formula, space group, method, density of states at the Fermi energy [per eV per atom]
RuLa₄Si, "C2/c, #15", DFT-r2SCAN, 0.70
BiAlPd₆, "P4/mmm, #123", DFT-r2SCAN, 0.23
GaSc₃O, "P6₃/mmc, #194", DFT-r2SCAN, 0.59
Sn₃Y₂Sb, "I4₁/amd, #141", DFT-r2SCAN, 0.35
GaPd₄Ca₂Sb₃, "P4̄m2, #115", DFT-r2SCAN, 0.48
TiHf₂Si₂, "P4/mbm, #127", DFT-r2SCAN, 0.37
Sc3CrAl3Si2, P-62m, DFT-r2SCAN, 0.30
Yb2Cr2C3, C2/m, DFT-r2SCAN, 0.51
Sc8NiAu2, C2/m, DFT-r2SCAN, 0.46
Pt₂RhFe₃, "P4/mmm, #123", DFT-r2SCAN, 0.55
In₃Cu₂Sr₂, "C2/m, #12", DFT-r2SCAN, 0.44
Cr₃GeN, "P4̄m2, #115", DFT-r2SCAN, 0.66
Zr₄BiTe₃, "Pmmn, #59", r2SCAN+rVV10, 0.59
SnPd₃Mn, "C2/c, #15", DFT-r2SCAN, 0.35
Sc4Au3Ga, R-3m, DFT-r2SCAN, 0.61
BaScBi, I4/mmm, r2SCAN+rVV10, 0.62
Rh₂NiTe₂, "Ibam, #72", DFT-r2SCAN, 0.34
Zn₄CuSr₂Ge₃, "P4̄m2, #115", DFT-r2SCAN, 0.27
La4Fe3Al16, P4/mmm, DFT-r2SCAN, 0.31
Au₇MgSr₂, "P4̄m2, #115", DFT-r2SCAN, 0.45
Al₈YBa₃, "R3m, #160", DFT-r2SCAN, 0.41
ZnY₆S₅, "C2/m, #12", DFT-r2SCAN, 0.32
V₂TaN, "C2/m, #12", DFT-r2SCAN, 0.51
Cr₂KF₁₂, "P1̄, #2", r2SCAN+U+rVV10, 0.49